First-principles data

Q: What does HSEsol give for Li2CdGeS3Se in No. 8?
A: The cell volume is 341.2 Å³ and the number of formula units Z is 2.

Task: estimate the PET-OMat-S (machine-learned potential) result for CaPdAg in No. 74.
Answer: volume of the unit cell (Z = 4) 249.2 Å³ and volume per atom 20.77 Å³

Q: What does vdW-DF2 give for RbY(TeO3)2 in No. 62?
A: The unit cell volume (Z = 4) is 779.6 Å³.

Task: estimate the rVV10 result for InGeS3 in No. 12.
Answer: cell volume V (20 atoms) 469.8 Å³

Q: What does r²SCAN give for Ga2Al4As5P in No. 156?
A: The unit cell volume (Z = 1) is 269.1 Å³.

Task: estimate the SevenNet-0 (machine-learned potential) result for germania in No. 194.
Answer: unit cell volume (12 atoms) 255.1 Å³

Task: estimate the r²SCAN result for Sr2Ru3O9 in No. 197.
Answer: cell volume (56 atoms) 760.5 Å³

Q: What does SevenNet-l3i5 (machine-learned potential) give for BC2P in No. 25 (remark: doubtful: it relaxed to a cell whose proportions differ from the given one's by over 8%)?
A: The unit cell volume is 33.84 Å³, the number of formula units Z is 1 and the volume per atom is 8.460 Å³.